Simulation summary

formula & method & remark & S$_{vib}$(300 K) [k_B per atom] & zero-point energy per atom [meV atom⁻¹] \\
\hline
a-Ge$_{34}$Si$_{23}$Se$_{43}$ & r²SCAN+rVV10 & a learned potential made the glass & 4.13 & 36.1 \\
amorphous Ti67Nb25Si8 oxide & r²SCAN+rVV10 & a learned potential made the glass & 2.08 & 76.5 \\
a-As$_{32}$Ge$_{32}$Se$_{36}$ & r²SCAN+rVV10 & a learned potential made the glass & 4.63 & 28.3 \\
a-Ga$_{26}$Ge$_{12}$Se$_{62}$ & r²SCAN+rVV10 & a learned potential made the glass & 4.62 & 28.5 \\
amorphous 76.4Al$_2$O$_3$–6.6Ta$_2$O$_5$–11.3HfO$_2$–5.7La$_2$O$_3$ (mol%) & r²SCAN+rVV10 & a learned potential made the glass & 1.79 & 85.6 \\
a-Ge$_{40}$Se$_{60}$ & r²SCAN+rVV10 & a learned potential made the glass & 4.79 & 27.7 \\
Fe$_{71}$Ni$_{16}$B$_{13}$ metallic glass & r2SCAN meta-GGA & a learned potential made the glass & 3.22 & 43.6 \\
amorphous La49Al23Zr16Sc12 oxide & r²SCAN+rVV10 & a learned potential made the glass & 2.57 & 63.5 \\
Zr$_{56}$P$_{25}$Ir$_{14}$Si$_5$ metallic glass & r2SCAN meta-GGA & a learned potential made the glass & 3.90 & 34.8 \\
amorphous 57B$_2$O$_3$–35Li$_2$O–8Al$_2$O$_3$ (mol%) & r²SCAN+rVV10 & a learned potential made the glass & 1.62 & 113 \\
a-Si$_{0.75}$Al$_{0.16}$B$_{0.09}$O$_{0.662}$N$_{0.809}$ & r²SCAN+rVV10 & a learned potential made the glass & 1.36 & 109 \\
amorphous 39.9B$_2$O$_3$–43.4MgO–16.8SiO$_2$ (mol%) & r²SCAN+rVV10 & a learned potential made the glass & 1.66 & 112 \\
amorphous 81.8HfO$_2$–10.5Al$_2$O$_3$–7.7SiO$_2$ (mol%) & r²SCAN+rVV10 & a learned potential made the glass & 2.24 & 74.1 \\
a-B$_{68}$H$_{27}$N$_5$ (1.439 g/cc) & r²SCAN+rVV10 & a learned potential made the glass & 0.797 & 162 \\
a-Al$_{0.54}$La$_{0.46}$O$_{1.39}$N$_{0.073}$ & r²SCAN+rVV10 & a learned potential made the glass & 2.38 & 72.0 \\
amorphous Si50Ge20Se30 & r²SCAN+rVV10 & a learned potential made the glass & 3.50 & 44.6 \\
a-Sb$_{35}$Ge$_{13}$Se$_{27}$Te$_{25}$ & r²SCAN+rVV10 & a learned potential made the glass & 5.58 & 20.5 \\
amorphous 56.1SiO$_2$–25.9Al$_2$O$_3$–18B$_2$O$_3$ (mol%) & r²SCAN+rVV10 & a learned potential made the glass; the cells have voids & 1.67 & 106 \\
a-Sb$_{37}$Ge$_{30}$Se$_{33}$ & r²SCAN+rVV10 & a learned potential made the glass & 5.11 & 24.0 \\
amorphous 54.5HfO$_2$–40.8ZrO$_2$–4.7La$_2$O$_3$ (mol%) & r²SCAN+rVV10 & a learned potential made the glass & 2.42 & 66.4 \\
Fe$_{66}$Nb$_{20}$B$_{14}$ metallic glass & r2SCAN meta-GGA & a learned potential made the glass & 3.34 & 43.2 \\
amorphous Zr58La42 oxide & r²SCAN+rVV10 & a learned potential made the glass & 2.65 & 60.0 \\
amorphous 65.3In$_2$O$_3$–21.5WO$_3$–13.2SiO$_2$ (mol%) & r²SCAN+rVV10 & a learned potential made the glass & 2.62 & 66.5 \\
amorphous 68SnO$_2$–23ZnO–9HfO$_2$ (mol%) & r²SCAN+rVV10 & a learned potential made the glass & 2.45 & 66.8 \\
amorphous 51Al$_2$O$_3$–33La$_2$O$_3$–16Ta$_2$O$_5$ (mol%) & r²SCAN+rVV10 & a learned potential made the glass & 2.27 & 74.4 \\
Fe$_{67}$B$_{21}$Co$_{12}$ metallic glass & r2SCAN meta-GGA & a learned potential made the glass & 2.96 & 49.2 \\
amorphous B65Al35 oxide & r²SCAN+rVV10 & a learned potential made the glass & 1.58 & 117 \\
amorphous 84.6HfO$_2$–9.9La$_2$O$_3$–5.5BaO (mol%) & r²SCAN+rVV10 & a learned potential made the glass & 2.65 & 63.2 \\
amorphous 70SiO$_2$–30GeO$_2$ (mol%) & r²SCAN+rVV10 & a learned potential made the glass; the cells have voids & 1.88 & 97.2 \\
a-As$_{27}$Ge$_{19}$Te$_{40}$Se$_{14}$ & r²SCAN+rVV10 & a learned potential made the glass & 5.27 & 23.6 \\
amorphous 72SnO$_2$–28SiO$_2$ (mol%) & r²SCAN+rVV10 & a learned potential made the glass & 2.21 & 78.5 \\
amorphous 94.2TiO$_2$–5.8Nb$_2$O$_5$ (mol%) & r²SCAN+rVV10 & a learned potential made the glass & 2.10 & 74.1 \\